Calculated properties

Formula & Space group & Functional & Sizes of the largest moments within atomic spheres (Yb) [μB] \\
\hline
triclinic YbS$_{2}$ & #2 & hybrid DFT (HSE06) & 0.53 \\